Computed values

formula, symmetry, system, functional, HSE06 defect acceptor level above the VBM [eV], ionisation energy of the defect's deepest level with respect to the nearer band edge (HSE06) [eV]
Be4BPS4, #160, Li(Be) center, the study of a defect in HSE06 (with r2SCAN's lattice and size correction), 0.32, 0.32